| Formula | Symmetry | Case | Method | Remark | Energy of substitution [eV] |
|---|---|---|---|---|---|
| ε-InSe | - | silver substituting for indium (site 1 of 2), 1 in 16 | GAM | doubtful: it includes the strain energy of another functional's geometry | 1.50 |
| LiLa2FeO6 | No. 148 | germanium substituting for iron, 1 in 4 | hybrid DFT (HSE06) | not the ground state | 0.28 |
| Ba2IrO4 | No. 139 | selenium substituting for oxygen (next to 1 Ir), 1 in 20 | DFT (r2SCAN) | - | 2.96 |
| Cu2ZnSnS4 | I-4 | Bi substituting for Zn, 1 in 4 | PET-OMat-S (machine-learned potential) | - | 2.25 |
| β-CoAl | - | manganese substituting for aluminum, 1 in 16 | DFT-PBEsol | - | 1.31 |
| BaHgSnS4 | Ama2 | Cs substituting for Ba, 1 in 4 | DFT (r2SCAN) | - | 3.95 |
| Ba4Sb3 | No. 220 | cesium substituting for barium, 1 in 16 | MACE-MPA-0 (machine-learned potential) | - | 1.77 |
| rock-salt SnTe | - | tantalum substituting for tin, 1 in 16 | DFT (r2SCAN) | - | 2.12 |
| NbCo4Al | No. 216 | germanium substituting for aluminum, 1 in 4 | DFT-PBEsol | - | 0.99 |
| InAlSe2 | No. 9 | arsenic substituting for selenium (site 2 of 2), 1 in 16 | hybrid DFT (HSE06) | doubtful: it includes the strain energy of another functional's geometry | 1.88 |
| CuHg2GaSe4 | I-42m | Cd substituting for Hg, 1 in 8 | MACE-MPA-0 (machine-learned potential) | - | -0.82 |
| Ag2Te2Se | P-1 | Mn substituting for Ag (next to 3 Ag and 5 Te), 1 in 12 | DFT (r2SCAN) | doubtful: it includes the strain energy of another functional's geometry | -1.17 |
| Ga4P3As | P2221 | Te substituting for As, 1 in 4 | DFT (r2SCAN) | doubtful | 1.53 |
| InGa4BP6 | No. 156 | germanium substituting for phosphorus (site 5 of 6), 1 in 24 | DFT-PBEsol | - | 1.58 |
| Y3RhSi3 | No. 2 | platinum substituting for rhodium, 1 in 4 | hybrid DFT (HSE06) | - | -0.14 |
| MgMoIr2 | No. 123 | palladium substituting for iridium, 1 in 16 | DFT-PBEsol | - | -0.09 |